According to rev-vdW-DF2, PNCl2 (Cmc21) has a volume of the unit cell (Z = 4) of 362.6 Å³. At the HSE06 level, LiLa7Ni8O16(O2)8 (P1, No. 1) shows a volume of the unit cell (Z = 1) of 625.9 Å³ and a volume per atom of 13.04 Å³. At the r2SCAN level, TbNbRu2 (P4/mmm, No. 123) shows a volume of the unit cell (4 atoms) of 70.52 Å³. At the HSE06 level, PdRu8 (I4/mmm, No. 139) shows a volume of the unit cell (18 atoms) of 241.4 Å³ and a volume per atom of 13.41 Å³. According to LDA, Nb2VMn (Fm-3m, No. 225) has a volume of the unit cell of 226.2 Å³ and a number of atoms in the cell of 16. At the r2SCAN+rVV10 level, CsPbAcSe3 (P2_1/m, No. 11) shows a volume of the unit cell (12 atoms) of 474.6 Å³ and a volume per atom of 39.55 Å³. At the PET-OMat-S (machine-learned potential) level, Rh2Au (P-3m1, No. 164) shows a volume of the unit cell (Z = 1) of 46.10 Å³ and a volume per atom of 15.37 Å³. According to PBEsol, Mg5S4Se (I4/mmm) has a volume of the unit cell (20 atoms) of 358.9 Å³.